Simulation summary

crystal & symmetry & case & method & calculated bandgap [eV] & experimental value \\
\hline
orthorhombic tridymite (silicon dioxide) & C222$_1$ & (010) in-plane biaxial strain of +1.6% & DFT-HSE06 & 7.31 & unstrained SiO2 (amorphous, fused silica): band gap 9.0 eV (298 K) \\